Computed values

* LaInS$_{3}$ (lanthanum indium sulfide) (Pnma), In-on-S antisite, Wyckoff 4c, x = 0.35, y = 0.25, z = 0.51: r²SCAN with HSE06 band edges (remark: further charges may be stable) ZPL energy for hole capture by the +2 charge state 1.09 eV, structural relaxation energy after a defect of charge +2 captures a hole 0.42 eV, average phonon energy for hole capture in charge state +2 21 meV, lower bound on the Huang–Rhys factor S for hole capture in charge state +2 19.5, classical NMP hole-capture barrier (initial charge state +2) 0.27 eV, PL peak position for radiative hole capture by the +2 charge state 0.68 eV
* NiAs-type chromium monoselenide: r2SCAN N_3d(E$_{F}$) of Cr in states/(eV·Cr atom) 0.37, N_4p(E$_{F}$) of Se in states/(eV·Se atom) 0.20
* Fr3Fe2Br8 (Cm): r²SCAN+U+rVV10 volume per atom 38.5 Å³/atom
* lanthanum copper oxysulfide (LaCuOS) (P4/nmm): r2SCAN calculated bandgap energy 1.93 eV; vs measured: band gap = 3.1 eV (298 K)
* K$_{3}$NaU$_{3}$S$_{8}$ (potassium sodium uranium sulfide) (R-3m): r²SCAN+rVV10 saturation magnetisation μ_0M_s 0.17 T
* LaAu$_{2}$AlGe (lanthanum gold aluminum germanide) (P4/nmm): r2SCAN elastic constant C$_{11}$ 174 GPa, elastic constant C$_{12}$ 52.3 GPa, elastic constant C$_{13}$ 84.7 GPa, elastic constant C$_{33}$ 148 GPa, elastic constant C$_{44}$ 53.8 GPa, elastic constant C$_{66}$ 38.0 GPa
* Nb5In (Cmmm): r2SCAN bulk elastic modulus 163 GPa
* interface of BaSnO$_{3}$ with Ba$_{0.5}$Pb$_{0.5}$SnO$_{3}$, coherently strained to (001)-oriented YInO$_{3}$: a dielectric-dependent hybrid with spin–orbit coupling (remark: this method failed a lab check: barrier for electrons) conduction band offset ΔE$_{c}$ (positive if lower in BaSnO$_{3}$) 0.200 eV
* WC-type chromium monocarbide: r2SCAN average QTAIM charge of Cr 1.21 e, average QTAIM charge of C -1.21 e
* CrSbSe (P2$_{1}$/c): r2SCAN magnitude of the Cr spin magnetic moment with spin-orbit coupling 3.05 μB
* Mo$_{3}$Al$_{2}$Si$_{4}$ (molybdenum aluminum silicide) (C222), spin-orbit: if heavy: linear response in r²SCAN total EPC strength 0.39
* Zn$_{2}$Ga$_{2}$S$_{5}$ (zinc gallium sulfide) (P6$_{3}$/mmc): MS-B86bl calculated bandgap energy 1.30 eV
* ZrO$_{2}$(210) (polar orthorhombic hafnia structure)–Au(001) interface: r²SCAN+rVV10 (remark: this method failed a lab check: a work of adhesion's change between two substrates) work of interfacial separation per unit area 0.91 J/m^2, effective work of adhesion min(W$_{sep}$, 2γ_metal) 0.91 J/m^2, angle of contact 110 degrees
* RbLaBeSe$_{3}$ (rubidium lanthanum beryllium selenide) (Cmcm): r²SCAN+rVV10 calculated lowest direct bandgap 2.75 eV
* C15H10BF2NO (P-1): r²SCAN+rVV10 average QTAIM charge of C 0.09 e, average QTAIM charge of H 0.08 e, average QTAIM charge of B 2.45 e, average QTAIM charge of O -1.39 e, average QTAIM charge of N -1.50 e, average QTAIM charge of F -0.86 e
* BaSr$_{2}$ZrAl$_{2}$O$_{9}$ (P-3m1), under biaxial strain of +1% in the (0001) plane: r2SCAN softest optical mode frequency at q = 0 (negative if unstable) 109.8 cm⁻¹